crystal & space group & case & functional & remark & result \\
\hline
MgGa$_{2}$GeN$_{4}$ & I-42m & at 600 K & r2SCAN meta-GGA & - & lattice contribution to the thermal conductivity parallel to a 38 W/(m K); b-direction phonon thermal conductivity k$_{ph}$ 38 W/(m K); c-axis lattice thermal conductivity 38 W/(m K) \\
Mo$_{2}$Ga$_{2}$C & P6$_{3}$/mmc & - & r2SCAN meta-GGA & - & per-axis rms displacement of Mo atoms from equilibrium at 0 K 0.031 Å; per-axis rms displacement of Ga atoms from equilibrium at 0 K 0.045 Å; per-axis rms displacement of C atoms from equilibrium at 0 K 0.051 Å \\
Hf$_{3}$SiO$_{8}$ & I-42m & Sm$_{Hf}$, site 2a at 0 0 0 & HSE06 hybrid DFT & 4f levels left out & (+/0) level relative to the valence band maximum 0.63 eV; (+/0) level's depth below the conduction band minimum 5.69 eV; (0/-) level relative to the valence band maximum 0.74 eV; (0/-) level's depth below the conduction band minimum 5.58 eV \\
Sr$_{2}$Cu$_{3}$O$_{4}$Br$_{2}$ & I4/mmm & - & r²SCAN+U & - & fully spin-polarised energy range at the top of the valence band 0.61 eV; spin splitting between the conduction band edges 0.03 eV \\
β-Li$_{5}$AlO$_{4}$ & - & - & r2SCAN meta-GGA & - & electron DOS effective mass 0.59 mₑ; N$_{C}$ (300 K) 1.1e+19 cm⁻³; energy difference between the first and second conduction bands 0.91 eV; effective mass of a hole (m*$_{h}$) 5.2 mₑ; hole DOS effective mass 11 mₑ; hole effective density of states (Nv) at 300 K 9.5e+20 cm⁻³ \\
brannerite-type ZnV$_{2}$O$_{6}$ & C2/m & (20-1) surface plane, outermost layer O, subsurface V, from the bulk band edges & r2SCAN meta-GGA & - & surface electron affinity 6.32 eV \\
NaMgUBr6 & No. 163 & - & r²SCAN+U & - & cell volume per atom 32.1 Å^3/atom \\
Y$_{3}$Sc$_{7}$O$_{14}$ & Cm & (31-2) surface plane & DFT (PBEsol) & - & surface energy per unit area 1.19 J/m² \\